Formula; Space group; Functional; Remark; Result
trigonal PS2; P-3m1; r2SCAN+rVV10; -; "volume of the unit cell 53.95 Å³; number of atoms in the cell 3"
orthorhombic SiO2; Pna21; DFT (r2SCAN); doubtful: two programs disagree under PBEsol; "unit cell volume 176.5 Å³; number of atoms in the cell 12"
hexagonal Zr5VC2N4; P-6m2; r2SCAN+SOC; -; "volume of the unit cell 141.8 Å³; number of formula units Z 1"
V12Zn3Al; Pmmm; DFT (r2SCAN); -; "unit cell volume 221.0 Å³; number of formula units Z 1; volume per atom 13.81 Å³"